Within r2SCAN+D3(BJ), the (11-20) surface of Au3Ag2In4 (P3m1) (9.0 Å film) (remark: doubtful: it includes the strain energy of another functional's geometry) is found to have a surface energy σ of 0.95 J m⁻².
a (001)-oriented Mo2RuSe4 surface (P-1) was studied in r2SCAN+rVV10, where its surface energy σ equals 0.47 J m⁻².
a (113)-oriented Ga2S4Sr surface (Fddd) was studied in DFT-r2SCAN, where its surface energy σ equals 0.52 J m⁻².
The (10-2) surface of BiPt5Se3 (Pc) was studied in DFT-r2SCAN, where its surface energy σ equals 0.64 J m⁻².
a (10-10)-oriented Hf3Se4 surface (P63/m) was studied in DFT-r2SCAN, where its surface energy σ equals 0.71 J m⁻².
a (100)-oriented CdCu2S2SiTe2 surface (Fmm2) was studied in DFT-r2SCAN, where its surface energy σ equals 0.49 J m⁻².
a (101)-oriented CuNi6O12 surface (Imm2) was studied in DFT-r2SCAN, where its surface energy σ equals 1.15 J m⁻².
The (121) surface of Ba3GeO (Pnma) was studied in r2SCAN+rVV10 (remark: perhaps lowered by a distortion), where its surface energy σ equals 0.60 J m⁻².